crystal & space group & theory & remark & result \\
\hline
triclinic Mn$_{7}$Sb$_{10}$O$_{18}$Br$_{8}$ & P$\bar{1}$ & r²SCAN+U+rVV10 & - & magnetic moment 0.00 μB/formula unit \\
tetragonal K$_{4}$TeO$_{5}$ & P4$_{2}$/mnm & HSE06 hybrid DFT & - & magnetic moment 0.00 μB per formula unit \\
Cu3B6O12·H2O & Fdd2 & r²SCAN+U & - & magnetic moment per formula unit 2.00 μB \\
orthorhombic nickel platinum boride (Ni$_{8}$Pt$_{8}$B) & Amm2 & r2SCAN meta-GGA & - & net magnetic moment 8.97 μB per formula unit \\
monoclinic vanadium molybdenum chloride (VMoCl$_{4}$) & P2/m & rev-vdW-DF2 & doubtful; another spin order may be lower & net moment per formula unit 1.66 μB \\
rhombohedral intermetallic CoNi$_{3}$ & R$\bar{3}$m & DFT (PBEsol) & - & total spin moment per formula unit 3.49 μB \\
monoclinic mercury thallium telluride (Hg$_{6}$Tl$_{2}$Te) & C2/c & r2SCAN meta-GGA & - & total magnetic moment per formula unit 0.00 μB \\
Y3Rh & Pnma & r2SCAN meta-GGA & - & net magnetic moment 0.53 μB per formula unit \\
tetragonal cesium strontium technetium oxide (CsSr$_{2}$TcO$_{6}$) & I$\bar{4}$ & r2SCAN meta-GGA & - & net magnetic moment per formula unit 0.00 μB \\
Ni6AuGe & P4/mmm & r2SCAN meta-GGA & - & magnetic moment 2.66 μB/formula unit \\
YBCO (Ba2YCu3O7) & - & r²SCAN+rVV10 & - & magnetic moment per formula unit 0.00 μB \\
trigonal strontium zinc fluoride (SrZn$_{2}$F$_{6}$) & P$\bar{3}$1m & r2SCAN meta-GGA & - & total magnetic moment 0.00 μB per formula unit \\